* MgHfRhPt [F-43m]: r2SCAN interband imaginary permittivity ε″ at 0.5 eV 33, interband imaginary permittivity ε″ at 0.75 eV 33, interband imaginary permittivity ε″ at 1 eV 28, interband imaginary permittivity ε″ at 1.25 eV 12, interband imaginary permittivity ε″ at 1.5 eV 9.1, interband imaginary permittivity ε″ at 2 eV 6.2
* tetragonal AlGa3Ni4La2 [P-4m2, no. 115]: r2SCAN interband imaginary permittivity ε″ at 0.5 eV 99, interband imaginary permittivity ε″ at 0.75 eV 53, interband imaginary permittivity ε″ at 1 eV 34, interband imaginary permittivity ε″ at 1.25 eV 21, interband imaginary permittivity ε″ at 1.5 eV 19, interband imaginary permittivity ε″ at 2 eV 16
* tetragonal Pd3AgS4 [P42/m, no. 84]: r2SCAN interband imaginary permittivity ε″ at 0.5 eV 11, interband imaginary permittivity ε″ at 0.75 eV 16, interband imaginary permittivity ε″ at 1 eV 13, interband imaginary permittivity ε″ at 1.25 eV 11, interband imaginary permittivity ε″ at 1.5 eV 11, interband imaginary permittivity ε″ at 2 eV 13
* tetragonal Sn2PdMgSr [I-4m2, no. 119]: r2SCAN interband imaginary permittivity ε″ at 0.5 eV 29, interband imaginary permittivity ε″ at 0.75 eV 26, interband imaginary permittivity ε″ at 1 eV 19, interband imaginary permittivity ε″ at 1.25 eV 12, interband imaginary permittivity ε″ at 1.5 eV 11, interband imaginary permittivity ε″ at 2 eV 13
* ThOs2Si2 [I4/mmm]: r2SCAN interband imaginary permittivity ε″ at 0.5 eV 28, interband imaginary permittivity ε″ at 0.75 eV 26, interband imaginary permittivity ε″ at 1 eV 19, interband imaginary permittivity ε″ at 1.25 eV 19, interband imaginary permittivity ε″ at 1.5 eV 10, interband imaginary permittivity ε″ at 2 eV 8.3
* tetragonal AlNi4Ti3 [P4/mmm, no. 123]: r2SCAN interband imaginary permittivity ε″ at 3 eV 18, interband imaginary permittivity ε″ at 5 eV 8.0
* BaPtIn2Ge [I4mm]: r2SCAN interband imaginary permittivity ε″ at 3 eV 10, interband imaginary permittivity ε″ at 5 eV 6.5
* orthorhombic Ga4Pt4Mg3 [Immm, no. 71]: r2SCAN interband imaginary permittivity ε″ at 0.5 eV 106, interband imaginary permittivity ε″ at 0.75 eV 58, interband imaginary permittivity ε″ at 1 eV 50, interband imaginary permittivity ε″ at 1.25 eV 34, interband imaginary permittivity ε″ at 1.5 eV 27, interband imaginary permittivity ε″ at 2 eV 14
* orthorhombic AuSr2Si3 [Fmmm, no. 69]: r2SCAN interband imaginary permittivity ε″ at 0.5 eV 14, interband imaginary permittivity ε″ at 0.75 eV 27, interband imaginary permittivity ε″ at 1 eV 15, interband imaginary permittivity ε″ at 1.25 eV 7.6, interband imaginary permittivity ε″ at 1.5 eV 8.1, interband imaginary permittivity ε″ at 2 eV 14
* SrNiCuGe [R3m]: r2SCAN interband imaginary permittivity ε″ at 0.5 eV 43, interband imaginary permittivity ε″ at 0.75 eV 16, interband imaginary permittivity ε″ at 1 eV 15, interband imaginary permittivity ε″ at 1.25 eV 9.7, interband imaginary permittivity ε″ at 1.5 eV 14, interband imaginary permittivity ε″ at 2 eV 7.6
* tetragonal Mn4CrTa5 [P4/mmm, no. 123]: r2SCAN interband imaginary permittivity ε″ at 3 eV 29, interband imaginary permittivity ε″ at 5 eV 15
* Mg13Ga3 [Amm2]: r2SCAN interband imaginary permittivity ε″ at 3 eV 4.6, interband imaginary permittivity ε″ at 5 eV 0.94